Calculated properties

DFT-PBEsol gives a chlorine atom occupying a tellurium lattice site in Sc2AsTe (space group R-3m, #166) (1 of 7 replaced) a density of states within about 0.4 eV of the Fermi level of 0.464 states/eV per atom. BLYP predicts that MgTi3C (space group Pm-3m) has a density of states within about 0.4 eV of the Fermi level of 0.703 states/eV per atom. DFT-HSE06 predicts that monoclinic tungsten violet oxide (under biaxial strain of +1.5% in the (001) plane) (remark: doubtful: the cell isn't fully relaxed) has a density of states within about 0.4 eV of the Fermi level of 0.160 states/eV per atom, an energy relative to the unstrained cell of 9.093 meV/atom and a mean in-plane stress, positive in tension of 7.339 GPa. DFT-PBEsol gives the neutral indium self-interstitial in Ca5In2 (space group C2/c, #15) (28-atom supercell) a density of states within about 0.4 eV of the Fermi level of 0.581 states/eV per atom. MS2 predicts that RhSi2 (space group I4/mcm, #140) has a density of states within about 0.4 eV of the Fermi level of 0.308 states/eV per atom. DFT-r2SCAN gives Mn23C6 (space group Fm-3m, #225) (under 1.5 GPa pressure) (remark: doubtful) a density of states within about 0.4 eV of the Fermi level of 0.704 states/eV per atom, a spin polarisation near the Fermi level of 6.07 % and a largest spin moment on one atom of 3.447 μB. DFT-PBEsol gives MoTeSeF (space group P2/m, #10) (SL with (m, n) = (1, 1)) (remark: doubtful: the cells may differ in a second way, such as a distortion that only some of them made, so their differences needn't come from the stated change) a density of states within about 0.4 eV of the Fermi level of 0.425 states/eV per atom. DFT-HSE06 gives SnHg2Zn3S6 (space group C2) a density of states within about 0.4 eV of the Fermi level of 0.105 states/eV per atom.